Computed values

1. GeSiO$_{4}$ in P-42$_{1}$m: rigid-ion Morse (force field) cell volume V 106.6 Å³, number of formula units Z 2
2. InAlO$_{3}$ in C2/m: PBE unit cell volume (Z = 4) 225.5 Å³
3. AgGaAl5 in P4/mmm: r2SCAN cell volume (7 atoms) 122.6 Å³, volume per atom 17.51 Å³
4. cesium zinc indium fluoride (CsZn2In2F7) in R32: r2SCAN unit cell volume (hexagonal axes) 733.7 Å³, number of atoms in the cell 36
5. MgAl$_{2}$SbAsSe$_{4}$ in P3m1: r2SCAN unit cell volume 238.7 Å³, number of formula units Z 1
6. TaWV$_{2}$C$_{4}$ in P3m1: SOGGA volume of the unit cell (Z = 1) 79.30 Å³, volume per atom 9.913 Å³
7. Y$_{15}$Ag$_{16}$SbSe$_{32}$ in P1: HSE06 volume of the conventional unit cell 1606 Å³, number of atoms in the cell 64
8. perovskite YTiO$_{3}$ in Pnma: SevenNet-0 (machine-learned potential) volume of the unit cell (20 atoms) 235.2 Å³, volume per atom 11.76 Å³
9. AcFe$_{2}$Ge$_{2}$ in C2/m: r2SCAN conventional cell volume (Z = 2) 196.7 Å³, volume per atom 19.67 Å³
10. MgZnZr$_{4}$O$_{10}$ in Amm2: LDA unit-cell volume 421.0 Å³, number of formula units Z 2
11. Ca5Al5Bi in P-6m2: r2SCAN volume of the conventional unit cell 282.1 Å³, number of atoms in the cell 11, volume per atom 25.65 Å³
12. CdI2-type MnI$_{2}$: MS2 volume of the unit cell (3 atoms) 106.0 Å³, volume per atom 35.34 Å³
13. Mg$_{2}$Sc$_{2}$Ta in I4/mmm: PET-MAD-S 1.6 (machine-learned potential) unit cell volume (10 atoms) 220.7 Å³
14. YBr$_{2}$Cl in C2/m: r²SCAN+rVV10 unit cell volume (16 atoms) 533.8 Å³
15. AuAlF$_{8}$ in P2$_{1}$: r²SCAN+rVV10 unit-cell volume 248.4 Å³, number of formula units Z 2, volume per atom 12.42 Å³
16. Ca$_{2}$Zn$_{6}$Ge$_{3}$ in P-62m: r2SCAN unit cell volume 204.9 Å³, number of formula units Z 1